[DFT-r2SCAN] K3CaF6 [P21/c]: mean Bader basin volume (K) = 20.0 Å³, mean Bader basin volume (Ca) = 11.8 Å³, mean Bader basin volume (F) = 18.6 Å³
[DFT-r2SCAN] YScNi4 [F-43m]: mean Bader basin volume (Y) = 14.1 Å³, mean Bader basin volume (Sc) = 11.1 Å³, mean Bader basin volume (Ni) = 15.0 Å³
[DFT-r2SCAN] Ba₃Y₂O₆ (barium yttrium oxide) [I4/mmm]: mean Bader basin volume (Ba) = 25.2 Å³, mean Bader basin volume (Y) = 13.6 Å³, mean Bader basin volume (O) = 17.1 Å³
[r²SCAN+U] Sr₂FeVO₆ (strontium iron vanadium oxide) [P4/mmm]: mean Bader basin volume (Sr) = 15.3 Å³, mean Bader basin volume (Fe) = 7.1 Å³, mean Bader basin volume (V) = 6.2 Å³, mean Bader basin volume (O) = 12.1 Å³
[r²SCAN+rVV10] La₆BiSb₅ (lanthanum bismuth antimonide) [C2/m]: mean Bader basin volume (La) = 24.6 Å³, mean Bader basin volume (Bi) = 46.5 Å³, mean Bader basin volume (Sb) = 45.4 Å³
[r²SCAN+rVV10] TaAt₄ [C2/m]: mean Bader basin volume (Ta) = 16.7 Å³, mean Bader basin volume (At) = 44.5 Å³
[DFT-r2SCAN] Ba3Ca(CN2)N2 [Pnma]: mean Bader basin volume (Ba) = 27.1 Å³, mean Bader basin volume (Ca) = 14.6 Å³, mean Bader basin volume (C) = 6.7 Å³, mean Bader basin volume (N) = 20.9 Å³
[r²SCAN+U] Mg₁₄ZnNiO₁₆ (magnesium zinc nickel oxide) [Pmmm]: mean Bader basin volume (Mg) = 4.5 Å³, mean Bader basin volume (Zn) = 8.4 Å³, mean Bader basin volume (Ni) = 8.7 Å³, mean Bader basin volume (O) = 13.7 Å³
[DFT-r2SCAN] intermetallic Au₈In₂Ga [Immm]: mean Bader basin volume (Au) = 20.3 Å³, mean Bader basin volume (In) = 15.6 Å³, mean Bader basin volume (Ga) = 11.4 Å³
[DFT-r2SCAN] intermetallic Y₅AgAu₄ [P4/mmm]: mean Bader basin volume (Y) = 15.9 Å³, mean Bader basin volume (Ag) = 29.5 Å³, mean Bader basin volume (Au) = 30.8 Å³
[DFT-r2SCAN] Ta5W2 [R-3m]: mean Bader basin volume (Ta) = 16.3 Å³, mean Bader basin volume (W) = 19.8 Å³
[DFT-r2SCAN] La₃Y₂TaN₆ (lanthanum yttrium tantalum nitride) [C2/m]: mean Bader basin volume (La) = 19.4 Å³, mean Bader basin volume (Y) = 13.2 Å³, mean Bader basin volume (Ta) = 11.0 Å³, mean Bader basin volume (N) = 14.6 Å³
[DFT-r2SCAN] CsPrMo₂O₈ (cesium praseodymium molybdenum oxide) [Pccm]: mean Bader basin volume (Cs) = 37.4 Å³, mean Bader basin volume (Pr) = 16.6 Å³, mean Bader basin volume (Mo) = 10.3 Å³, mean Bader basin volume (O) = 16.4 Å³
[r²SCAN+rVV10] UH₄I₅ [I4]: mean Bader basin volume (U) = 20.7 Å³, mean Bader basin volume (H) = 9.8 Å³, mean Bader basin volume (I) = 51.9 Å³
[DFT-r2SCAN] intermetallic Ni₇Pd₅ [C2/m]: mean Bader basin volume (Ni) = 11.1 Å³, mean Bader basin volume (Pd) = 14.9 Å³
[r²SCAN+rVV10] TiTa₂Se₄S₂ [P3m1]: mean Bader basin volume (Ti) = 9.3 Å³, mean Bader basin volume (Ta) = 13.8 Å³, mean Bader basin volume (Se) = 26.8 Å³, mean Bader basin volume (S) = 27.0 Å³
[DFT-r2SCAN] intermetallic Fe₂Rh₆Pt [C2/m]: mean Bader basin volume (Fe) = 9.9 Å³, mean Bader basin volume (Rh) = 14.4 Å³, mean Bader basin volume (Pt) = 16.6 Å³
[r²SCAN+U] NaUO₂F₂ [P2₁/c]: mean Bader basin volume (Na) = 8.5 Å³, mean Bader basin volume (U) = 15.6 Å³, mean Bader basin volume (O) = 16.3 Å³, mean Bader basin volume (F) = 16.9 Å³
[DFT-r2SCAN] LiSr3Be3(BO3)3F4 [R3m]: mean Bader basin volume (Li) = 3.6 Å³, mean Bader basin volume (Sr) = 16.6 Å³, mean Bader basin volume (Be) = 1.3 Å³, mean Bader basin volume (B) = 1.6 Å³, mean Bader basin volume (O) = 15.6 Å³, mean Bader basin volume (F) = 14.8 Å³
[DFT-r2SCAN] intermetallic MoNiPdPt [P4mm]: mean Bader basin volume (Mo) = 13.0 Å³, mean Bader basin volume (Ni) = 11.4 Å³, mean Bader basin volume (Pd) = 14.9 Å³, mean Bader basin volume (Pt) = 16.6 Å³
[r²SCAN+rVV10] La₄Sb₂AsP [P2/m]: mean Bader basin volume (La) = 23.6 Å³, mean Bader basin volume (Sb) = 43.1 Å³, mean Bader basin volume (As) = 36.6 Å³, mean Bader basin volume (P) = 35.1 Å³
[r²SCAN+rVV10] intermetallic Ba₂Pt₂Al [R3̄m]: mean Bader basin volume (Ba) = 45.5 Å³, mean Bader basin volume (Pt) = 29.6 Å³, mean Bader basin volume (Al) = 8.3 Å³
[DFT-r2SCAN] intermetallic Ag₂Zn₃Al₄ [P3m1]: mean Bader basin volume (Ag) = 18.3 Å³, mean Bader basin volume (Zn) = 15.9 Å³, mean Bader basin volume (Al) = 15.0 Å³
[r²SCAN+rVV10] CdInI₃ (cadmium indium iodide) [C2/m]: mean Bader basin volume (Cd) = 22.3 Å³, mean Bader basin volume (In) = 33.5 Å³, mean Bader basin volume (I) = 47.2 Å³